Calculated properties

r2SCAN run on Au3CuBa4 (Pmm2) finished: hyperbolic window width = 0.00 eV, average interband ε₂ between 800 and 2500 nm = 20
r2SCAN run on Zn2Au2Ag (P4/mbm) finished: hyperbolic window width = 0.00 eV, average interband ε₂ between 800 and 2500 nm = 33
r2SCAN run on Zn4Mg3Sr2 (Cmce) finished: hyperbolic window width = 0.00 eV, average interband ε₂ between 800 and 2500 nm = 51
r2SCAN run on MnSbS2 (R-3m) finished: hyperbolic window width = 0.00 eV, average interband ε₂ between 800 and 2500 nm = 19
r2SCAN run on GaCu5Si (Cmcm) finished: hyperbolic window width = 0.00 eV, average interband ε₂ between 800 and 2500 nm = 43
r2SCAN run on Zn2Pd4Sr3 (C2/m) finished: hyperbolic window width = 0.00 eV, average interband ε₂ between 800 and 2500 nm = 28
r2SCAN run on Cu4YSi3 (P4/mmm) finished: hyperbolic window width = 0.00 eV, average interband ε₂ between 800 and 2500 nm = 21
r2SCAN run on Ga2Ni2Zr (P4/nmm) finished: hyperbolic window width = 0.00 eV, average interband ε₂ between 800 and 2500 nm = 39
r2SCAN run on Ga3Cu (Immm) finished: hyperbolic window width = 0.00 eV, average interband ε₂ between 800 and 2500 nm = 65
r2SCAN run on ZnPdZr (P-62m) finished: hyperbolic window width = 0.00 eV, average interband ε₂ between 800 and 2500 nm = 37
r2SCAN run on Pd5GeP (P4/mmm) finished: hyperbolic window width = 0.00 eV, average interband ε₂ between 800 and 2500 nm = 31
r²SCAN+rVV10 run on Mg2YSb2 (P-3m1) finished: hyperbolic window width = 0.70 eV, average interband ε₂ between 800 and 2500 nm = 4.7
r2SCAN run on PdRu3Y4 (P4/mmm) finished: hyperbolic window width = 0.00 eV, average interband ε₂ between 800 and 2500 nm = 26
r2SCAN run on Pd5Zr4Mg (P4/mmm) finished: hyperbolic window width = 0.00 eV, average interband ε₂ between 800 and 2500 nm = 34
r2SCAN run on Al2CaGe2 (P63/mmc) finished: hyperbolic window width = 0.00 eV, average interband ε₂ between 800 and 2500 nm = 2.0
r2SCAN run on Al2Ca6Sb (Immm) finished: hyperbolic window width = 0.00 eV, average interband ε₂ between 800 and 2500 nm = 25